At the r2SCAN with spin–orbit coupling level, C20H14ClNO3 (P-1, No. 2) shows a valence spin splitting of 0.00 meV, a valence spin splitting coefficient α of 0.00 eV Å, a conduction spin splitting of 0.00 meV and a conduction spin splitting coefficient α of 0.00 eV Å.